Computed values

Q: What does r2SCAN with the coupling to phonons give for BeCu3Mg2 [P63/mmc]?
A: The r2SCAN electronic specific heat coefficient γ, including any spin-orbit correction is 6.82 mJ/(mol K²).

Q: What does Eliashberg theory (on r2SCAN's linear response, with PBEsol's spin-orbit correction) give for C2TaZr [R-3m]?
A: The r2SCAN electronic specific heat coefficient γ, including any spin-orbit correction is 4.09 mJ/(mol K²), the anisotropic Eliashberg Tc (r2SCAN, with any spin-orbit correction) is 4.6 K, the electron-phonon coupling constant is 0.592, the isotropic Eliashberg Tc (r2SCAN, SOC-corrected where applicable) is 4.4 K, the r2SCAN Fermi-surface spread of the superconducting gap Δk, including any spin-orbit correction is 30 % and the defect-free London length λL calculated with r2SCAN, including the spin-orbit correction if any is 40 nm.

Task: estimate the r2SCAN with the coupling to phonons result for Ni3Ga5Ge [P3m1] (spin-orbit: if heavy).
Answer: r2SCAN electronic specific heat coefficient γ, including any spin-orbit correction 10.37 mJ/(mol K²)

Task: estimate the r2SCAN with the coupling to phonons result for Zr2NbSe [P4/nmm] (spin-orbit: if heavy).
Answer: r2SCAN electronic specific heat coefficient γ, including any spin-orbit correction 13.51 mJ/(mol K²)

Task: estimate the r2SCAN with the coupling to phonons result for ThCr2Si2-type Co2ScSi2.
Answer: r2SCAN electronic specific heat coefficient γ, including any spin-orbit correction 5.63 mJ/(mol K²)

Task: estimate the r2SCAN with the coupling to phonons result for Ba3LiSi3Zn2 [P-62m] (spin-orbit: if heavy).
Answer: r2SCAN electronic specific heat coefficient γ, including any spin-orbit correction 8.82 mJ/(mol K²)

Task: estimate the Eliashberg theory (on r2SCAN's linear response, with PBEsol's spin-orbit correction) result for La4BiSe3 [Pmmm].
Answer: r2SCAN electronic specific heat coefficient γ, including any spin-orbit correction 14.91 mJ/(mol K²), anisotropic Eliashberg Tc (r2SCAN, with any spin-orbit correction) 0.4 K, electron-phonon coupling constant 0.42, isotropic Eliashberg Tc (r2SCAN, SOC-corrected where applicable) 0.3 K, defect-free London length λL calculated with r2SCAN, including the spin-orbit correction if any 60 nm and coherence length ξ of the defect-free superconductor from r2SCAN, with any correction for spin-orbit interaction 1896 nm

Task: estimate the r2SCAN with the coupling to phonons result for AlB2 [P6/mmm] (spin-orbit: if heavy).
Answer: r2SCAN electronic specific heat coefficient γ, including any spin-orbit correction 1.22 mJ/(mol K²)

Q: What does Eliashberg theory (on r2SCAN's linear response, with PBEsol's spin-orbit correction) give for Hf2N3Sc2 [C2/m]?
A: The r2SCAN electronic specific heat coefficient γ, including any spin-orbit correction is 5.92 mJ/(mol K²), the anisotropic Eliashberg Tc (r2SCAN, with any spin-orbit correction) is 0.0 K, the electron-phonon coupling constant is 0.30, the superconducting transition temperature from isotropic Eliashberg theory is 0.0 K, the electron–phonon coupling constant times mean square phonon energy (r2SCAN, including any spin–orbit correction) is 531 meV² and the logarithmic average phonon frequency ω_log in r2SCAN, including any spin-orbit correction is 32.4 meV.

Q: What does Eliashberg theory (on r2SCAN's linear response, with PBEsol's spin-orbit correction) give for Al3Hf2Mo [R-3m]?
A: The r2SCAN electronic specific heat coefficient γ, including any spin-orbit correction is 11.74 mJ/(mol K²), the anisotropic Eliashberg Tc (r2SCAN, with any spin-orbit correction) is 0.7 K, the electron-phonon coupling constant is 0.43, the superconducting transition temperature from isotropic Eliashberg theory is 0.5 K, the defect-free London length λL calculated with r2SCAN, including the spin-orbit correction if any is 63 nm and the coherence length ξ of the defect-free superconductor from r2SCAN, with any correction for spin-orbit interaction is 759 nm.

Task: estimate the r2SCAN with the coupling to phonons result for NaS3Sc2 [C2/m] (spin-orbit: if heavy).
Answer: r2SCAN electronic specific heat coefficient γ, including any spin-orbit correction 7.95 mJ/(mol K²)

Task: estimate the Eliashberg theory (on r2SCAN's linear response, with PBEsol's spin-orbit correction) result for Hf2Sb3Te [Cm].
Answer: r2SCAN electronic specific heat coefficient γ, including any spin-orbit correction 8.67 mJ/(mol K²), anisotropic Eliashberg Tc (r2SCAN, with any spin-orbit correction) 1.0 K, electron-phonon coupling constant 0.49, superconducting transition temperature from isotropic Eliashberg theory 0.8 K, defect-free London length λL calculated with r2SCAN, including the spin-orbit correction if any 80 nm and coherence length ξ of the defect-free superconductor from r2SCAN, with any correction for spin-orbit interaction 524 nm

Task: estimate the r2SCAN with the coupling to phonons result for CoGe2 [Fm-3m].
Answer: r2SCAN electronic specific heat coefficient γ, including any spin-orbit correction 4.64 mJ/(mol K²)

Q: What does r2SCAN with the coupling to phonons give for gamma-Nb4N3 [I4/mmm]?
A: The r2SCAN electronic specific heat coefficient γ, including any spin-orbit correction is 10.97 mJ/(mol K²).

Task: estimate the Eliashberg theory (on r2SCAN's linear response, with PBEsol's spin-orbit correction) result for Pd3Te2 [Cmcm].
Answer: r2SCAN electronic specific heat coefficient γ, including any spin-orbit correction 11.10 mJ/(mol K²), anisotropic Eliashberg Tc (r2SCAN, with any spin-orbit correction) 3.3 K, electron-phonon coupling constant 0.76, isotropic Eliashberg Tc (r2SCAN, SOC-corrected where applicable) 3.1 K, r2SCAN Fermi-surface spread of the superconducting gap Δk, including any spin-orbit correction 44 % and defect-free London length λL calculated with r2SCAN, including the spin-orbit correction if any 58 nm

Q: What does r2SCAN with the coupling to phonons give for MgNi6Pr12 [Im-3]?
A: The r2SCAN electronic specific heat coefficient γ, including any spin-orbit correction is 59.14 mJ/(mol K²).

Task: estimate the Eliashberg theory (on r2SCAN's linear response, with PBEsol's spin-orbit correction) result for AuCu3-type In3Th.
Answer: r2SCAN electronic specific heat coefficient γ, including any spin-orbit correction 6.32 mJ/(mol K²), anisotropic Eliashberg Tc (r2SCAN, with any spin-orbit correction) 0.0 K, λep (r2SCAN, with any SOC correction) 0.36, isotropic Eliashberg Tc (r2SCAN, SOC-corrected where applicable) 0.0 K, λ × mean-squared phonon energy 45.6 meV² and logarithmic average phonon frequency ω_log in r2SCAN, including any spin-orbit correction 9.9 meV

Task: estimate the r2SCAN with the coupling to phonons result for AsP2Ru3Ti3 [P-62m] (spin-orbit: if heavy).
Answer: r2SCAN electronic specific heat coefficient γ, including any spin-orbit correction 30.02 mJ/(mol K²)

Q: What does r2SCAN with the coupling to phonons give for C3Nb2Zr [Immm]?
A: The r2SCAN electronic specific heat coefficient γ, including any spin-orbit correction is 7.46 mJ/(mol K²).

Task: estimate the r2SCAN with the coupling to phonons result for NiTi2Zr [Cmcm].
Answer: r2SCAN electronic specific heat coefficient γ, including any spin-orbit correction 7.16 mJ/(mol K²)

Task: estimate the r2SCAN with the coupling to phonons result for N2ScZr [P4/mmm] (spin-orbit: if heavy).
Answer: r2SCAN electronic specific heat coefficient γ, including any spin-orbit correction 2.85 mJ/(mol K²)

Q: What does r2SCAN with the coupling to phonons give for Zr2Tc2C3 [C2/m] (spin-orbit: if heavy)?
A: The r2SCAN electronic specific heat coefficient γ, including any spin-orbit correction is 5.64 mJ/(mol K²).

Task: estimate the Eliashberg theory (on r2SCAN's linear response, with PBEsol's spin-orbit correction) result for Hf2InN [P63/mmc].
Answer: r2SCAN electronic specific heat coefficient γ, including any spin-orbit correction 4.32 mJ/(mol K²), anisotropic Eliashberg Tc (r2SCAN, with any spin-orbit correction) 0.1 K, electron-phonon coupling constant 0.35, superconducting transition temperature from isotropic Eliashberg theory 0.1 K, defect-free London length λL calculated with r2SCAN, including the spin-orbit correction if any 60 nm and coherence length ξ of the defect-free superconductor from r2SCAN, with any correction for spin-orbit interaction 4547 nm

Task: estimate the Eliashberg theory (on r2SCAN's linear response, with PBEsol's spin-orbit correction) result for La3N6Ta2 [I4/mmm].
Answer: r2SCAN electronic specific heat coefficient γ, including any spin-orbit correction 4.40 mJ/(mol K²), anisotropic Eliashberg Tc (r2SCAN, with any spin-orbit correction) 0.6 K, electron-phonon coupling constant 0.406, isotropic Eliashberg Tc (r2SCAN, SOC-corrected where applicable) 0.5 K, defect-free London length λL calculated with r2SCAN, including the spin-orbit correction if any 86 nm and coherence length ξ of the defect-free superconductor from r2SCAN, with any correction for spin-orbit interaction 1199 nm